Calculated properties

- LiZrIrGe [F-43m]: r2SCAN shortest Li–Ge distance 2.71 Å, shortest Li–Zr distance 2.71 Å, shortest Zr–Ir distance 2.71 Å
- Ba3Sr3Ag2In intermetallic [P-62m, No. 189]: r2SCAN shortest Sr–Ag distance 3.32 Å, shortest Sr–In distance 3.58 Å, shortest Ba–In distance 3.60 Å
- RbBrO4 [Pnma, No. 62]: r2SCAN shortest Br–O distance 1.62 Å, shortest Rb–O distance 2.95 Å
- Sr2MnCrCmO7 [I4mm]: r²SCAN+U shortest Mn–O distance 1.90 Å, shortest Cr–O distance 1.92 Å, shortest Sr–O distance 2.45 Å, shortest Cm–O bond length 2.60 Å
- zinc nickel manganese telluride ZnNiMnTe3 [P21/m, No. 11]: r²SCAN+rVV10 shortest Ni–Te distance 2.53 Å, shortest Zn–Te distance 2.63 Å, shortest Ni–Mn distance 2.64 Å
- AlTlPo2 [I4/mcm, No. 140]: r²SCAN+rVV10 shortest Al–Po distance 2.75 Å, dNN(Tl–Tl) 3.48 Å
- Ru2RhGa3 intermetallic [Cmmm, No. 65]: r2SCAN shortest Ru–Ga distance 2.57 Å, shortest Rh–Ga distance 2.60 Å
- Y2PdPtGa4 intermetallic [Amm2, No. 38]: r2SCAN dNN(Ga–Ga) 2.57 Å, shortest Pd–Ga distance 2.63 Å, shortest Pt–Ga distance 2.64 Å, shortest Y–Pd distance 2.93 Å, shortest Y–Pt distance 2.93 Å
- La2Pt2Cu intermetallic [Immm, No. 71]: r2SCAN shortest Pt–Cu distance 2.67 Å, shortest La–Pt distance 3.01 Å
- KZnIn6 [P4/mmm]: r2SCAN dNN(In–In) 2.83 Å, shortest Zn–In distance 2.90 Å, shortest K–In distance 3.79 Å
- gadolinium aluminum chloride GdAlCl6 [C2, No. 5]: r²SCAN+rVV10 shortest Al–Cl distance 2.32 Å, shortest Gd–Cl distance 2.67 Å
- thallium copper mercury fluoride Tl3Cu2HgF9 [C2, No. 5]: r²SCAN+U shortest Cu–F distance 1.90 Å, shortest Hg–F distance 2.25 Å, shortest Tl–F distance 2.75 Å
- rubidium lithium thallium fluoride RbLiTlF5 [C2/c, No. 15]: r2SCAN shortest Li–F distance 1.90 Å, shortest Tl–F distance 2.16 Å, shortest Rb–F distance 2.69 Å
- Mg2MoPd9 intermetallic [P4/mmm, No. 123]: r2SCAN shortest Mo–Pd distance 2.72 Å, dNN(Pd–Pd) 2.72 Å, shortest Mg–Pd distance 2.75 Å
- RuRh8 intermetallic [I4/mmm, No. 139]: r2SCAN dNN(Rh–Rh) 2.64 Å, shortest Ru–Rh distance 2.66 Å
- Pa2OBr8 [Immm, No. 71]: r²SCAN+rVV10 shortest Pa–O distance 2.06 Å, shortest Pa–Br distance 2.66 Å
- Nb6RuPd intermetallic [Pm-3, No. 200]: r2SCAN dNN(Nb–Nb) 2.55 Å, shortest Nb–Ru distance 2.88 Å, shortest Nb–Pd distance 2.89 Å
- CsTe2O6 [R-3m, No. 166]: r2SCAN shortest Te–O distance 1.90 Å, shortest Cs–O distance 3.20 Å
- Ba2Zn15Al2 [R-3m]: r2SCAN dNN(Al–Al) 2.63 Å, dNN(Zn–Zn) 2.63 Å, shortest Ba–Al distance 3.27 Å
- Pd5Au2Sn intermetallic [I4/mmm, No. 139]: r2SCAN dNN(Pd–Pd) 2.77 Å, shortest Pd–Sn distance 2.77 Å, shortest Pd–Au distance 2.81 Å
- rubidium potassium neptunium oxide Rb2KNpO5 [Immm, No. 71]: r2SCAN shortest Np–O distance 1.95 Å, shortest Rb–O distance 2.81 Å, shortest K–O distance 3.11 Å
- Y3BC3 [Cmcm]: r2SCAN shortest B–C distance 1.45 Å, shortest Y–C distance 2.35 Å
- Mg3Hf2 intermetallic [R-3m, No. 166]: r2SCAN dNN(Hf–Hf) 3.01 Å, dNN(Mg–Mg) 3.18 Å
- perovskite-type Rh3SmB: r2SCAN shortest Rh–B distance 2.10 Å, shortest Sm–Rh distance 2.97 Å